DFT results

CePtGa in Pnma | r2SCAN | plasma frequency ωp 2.59 eV | rms band velocity at the Fermi level 2.44 ×10⁵ m/s | product of resistivity and mean free path 22.4 ×10⁻¹⁶ Ω m² | minimum plasma frequency 2.34 eV | ħω_p (max) 2.77 eV | electrical resistivity times electron mean free path (ρ·λ) for transport along the best axis 19.5 ×10⁻¹⁶ Ω m²
(100) double perovskite Ba2MgMoO6 surface, O termination above 2 Ba, from the bulk band edges | r2SCAN | surface ionization potential (IP) 4.22 eV
(100) Rh4Co5 surface in I4/mmm, No. 139, film thickness 7.7 Å | WC | density of states within about 0.2 eV of the Fermi energy 1.516 states/eV per atom | degree of spin polarisation around EF -14.29 % | maximum spin magnetic moment on a single atom 1.936 Bohr magnetons
Ga2GeO4 in Ama2, holes | r2SCAN + spin-orbit coupling | S (600 K, doping 1e+18 cm⁻³) 776 uV/K | S (600 K, doping 1e+19 cm⁻³) 578 uV/K | S (600 K, doping 1e+20 cm⁻³) 380 uV/K | S (600 K, doping 1e+21 cm⁻³) 184 uV/K
wolframite-type MnMoO4 in P2/c, (110) surface | r2SCAN+U | surface energy σ 0.67 J/m²
TiFeRh6 in P4/mmm | r2SCAN | net spin moment 0.00 μB per atom
PaH2Te in Pmmn, No. 59 | r2SCAN | avg. Bader vol. (Pa) 19.6 Å3 | avg. Bader vol. (H) 5.9 Å3 | avg. Bader vol. (Te) 31.0 Å3
LaY2Sb3 in P-3m1 | r2SCAN+rVV10 (remark: metallic, and in good metals electrons carry most of the heat) | K/G 1.67 | longitudinal sound velocity 4.32 km/s | transverse speed of sound 2.49 km/s | mean sound velocity vm 2.77 km/s | characteristic Debye temperature Θ 262 K | κph,min 0.52 W/(m·K)
(10-11) CuAl4 surface in R-3m, No. 166, film thickness 9.7 Å | r2SCAN | average nearest-neighbour interatomic distance 2.604 Å | height difference between the highest and lowest nuclei in the film 8.497 Å | separation of the closest pair of atoms 2.509 Å
CaMgGe2 in Pnma, No. 62 | r2SCAN | NN Ge–Ge separation 2.53 Å | Mg–Ge nearest-neighbor distance 2.66 Å | Ca–Ge nearest-neighbor distance 3.11 Å
Ca2NiCoSi4O12 in C2, No. 5, at a temperature of 300 K | r2SCAN+U | a-axis lattice thermal conductivity of a single 100 nm grain 4.2 W/(m·K) | single-grain lattice thermal conductivity κl (b axis, 100 nm grain) 3.8 W/(m·K) | lattice thermal conductivity along the c axis within a single 100 nm grain 7.9 W/(m·K)
Ag2HgSiTe4 in I-42m, No. 121 | PBEsol | incompressibility 48 GPa
Ruddlesden–Popper Nd2Ti2O5S2, iron atom occupying a titanium lattice site (Fe_Ti), optimal growth conditions for forming the defect | r2SCAN with HSE06 band edges (remark: further charges may be stable) | energy of defect formation with the Fermi level at the gap centre 1.19 eV
AgMnAlTe3 in Cm | PBEsol (remark: not the ground state) | net spin moment 0.83 μB per atom
BaGaAlTe4 in P4/nbm, No. 125, interstitial hydrogen (H_i) | r2SCAN+rVV10 with HSE06 band edges | charge-state transition level (+/-) referenced to the VBM 1.40 eV | charge-state transition level (+/-) under the CBM 0.26 eV
Na6(SO4)2ClF in Fm-3m, No. 225, negative charge carriers (e⁻) | HSE06 + spin-orbit coupling | S (900 K, doping 1e+18 cm⁻³) -560 uV/K | S (900 K, doping 1e+19 cm⁻³) -362 uV/K | S (900 K, doping 1e+20 cm⁻³) -176 uV/K
RbCuTeS3 in P213, No. 198 | r2SCAN+rVV10 | mean atomic volume 29.9 A^3/atom
HfTi2Ni2Pd2As4 in Pm, No. 6 | r2SCAN | computed band gap with SOC 0.00 eV
CaNiPaS4 in P21/m | r2SCAN | CIE 1976 lightness 64 | CIELAB a* 2 | b* 8 | C* (CIELAB color) 9
CsAu3Si in C2/m, No. 12 | r2SCAN | ρ × λ (worst axis) 107 ×10⁻¹⁶ Ω m²
Mg2TaN3 in C2/m, No. 12, magnesium interstitial (Mg_i), optimal growth conditions for forming the defect | r2SCAN with HSE06 band edges (remark: further charges may be stable) | energy of defect formation with the Fermi level at the gap centre 2.98 eV
NaTaN2 in R-3m, No. 166 | r2SCAN + spin-orbit coupling | energy separation of the spin-split valence bands 0.00 meV | k-linear spin-splitting coefficient of the valence band 0.00 eV Å | conduction band spin-splitting energy 0.00 meV | conduction-band spin-splitting coefficient α 0.00 eV Å
BaCd2CoF8 in P2/m, No. 10 | r2SCAN+U | Co magnetic moment 2.66 Bohr magnetons
In2GeTe in I-42d, No. 122 | r2SCAN+rVV10 | modulus of elasticity in shear 21 GPa | Young modulus 54 GPa